First-principles data

Formula  Space group  Case  Theory  Remark  Result
Mn$_{5}$Fe$_{3}$  Cmmm  -  r²SCAN  metallic, and in good metals electrons carry most of the heat  K/G 1.82; P-wave velocity V$_{P}$ 5.36 km/s; sound velocity v$_{T}$ (shear mode) 3.02 km/s; average elastic wave velocity v$_{m}$ 3.36 km/s; T$_{D}$ 429 K; theoretical minimum κ$_{L}$ 1.2 W/m-K
KMgPO$_{4}$·H$_{2}$O  Pmn2$_{1}$  -  r²SCAN  -  E$_{hull}$ 0.0 meV atom⁻¹; cohesive energy 4.71 eV/atom; mass per unit volume 2.69 g/cm3
(Ta$_{2}$O$_{5}$)$_{0.351}$(BaO)$_{0.257}$(TiO$_{2}$)$_{0.23}$(ZrO$_{2}$)$_{0.162}$ glass  -  -  r2SCAN+rVV10  a learned potential made the glass; this method failed its lab check; its conductivities tend to be low  thermal conductivity at 100 K from Allen-Feldman theory 0.335 W/m-K; thermal conductivity at 150 K from Allen-Feldman theory 0.452 W/m-K; thermal conductivity at 200 K from Allen-Feldman theory 0.538 W/m-K; thermal conductivity at 250 K from Allen-Feldman theory 0.601 W/m-K; thermal conductivity at 400 K from Allen-Feldman theory 0.705 W/m-K; thermal conductivity at 500 K from Allen-Feldman theory 0.739 W/m-K
Sm$_{6}$Ge$_{2}$RuS$_{14}$  P2$_{1}$  -  HSE  4f levels left out  calculated E$_{gap}$ with SO coupling 2.18 eV
Hf$_{18.18}$Si$_{18.18}$N$_{18.18}$O$_{45.45}$ glass (at.%)  -  $\mathrm{N_{O}}$ defect  HSE  this method missed its lab check in oxides; a learned potential made the glass; only 2 of 6 sites gave a value  standard deviation of the vertical -1 → 0 trap level above the valence band edge, taken over sites 0.42 eV
Zr$_{5}$VAu$_{2}$  P-4m2  -  HSE  not the ground state  mean atomic volume 20.1 Å^3/atom
Sc(TeO3)F  Pnna  O vacancy, site 8e at 0.06 0.55 0.59  HSE  -  (2+/0) thermodynamic transition level above the valence band edge 2.30 eV; (2+/0) thermodynamic transition level below the conduction band edge 2.29 eV; (0/2-) thermodynamic transition level above the valence band edge 3.41 eV; (0/2-) thermodynamic transition level below the conduction band edge 1.18 eV
La$_{3}$Zn$_{4}$Al$_{2}$  C2/m  -  r²SCAN  -  average partial charge on lanthanum by Bader partitioning 1.34 e; average partial charge on zinc by Bader partitioning -0.94 e; average partial charge on aluminum by Bader partitioning -0.14 e
TiFeCo$_{6}$  P4/mmm  -  r²SCAN  -  absorptive part of the interband relative permittivity at 0.5 eV 40; absorptive part of the interband relative permittivity at 0.75 eV 69; absorptive part of the interband relative permittivity at 1 eV 78; absorptive part of the interband relative permittivity at 1.25 eV 37; absorptive part of the interband relative permittivity at 1.5 eV 30; absorptive part of the interband relative permittivity at 2 eV 32
Mn$_{2}$InGaO$_{6}$  R3  -  r2SCAN+U  -  formation energy from the elements -1.99 eV/atom
Hf$_{3}$S$_{3}$Se$_{2}$Te  Cm  -  HSE06+D3  -  mean atomic volume 25.3 Å^3/atom
Sc$_{3}$RuIr$_{2}$  P-3m1  -  r²SCAN  -  bare conduction-electron plasma energy E$_{p}$ 6.02 eV; minimum principal-axis bare plasma energy ħω_p,min 5.94 eV; lowest-energy plasmon 11.72 eV; plasmonic figure of merit −ε′/ε″ at 633 nm 0.45; opaque-surface solar absorptance α$_{sol}$ 41 %; T$_{lum}$ (film thickness 10 nm) 38 %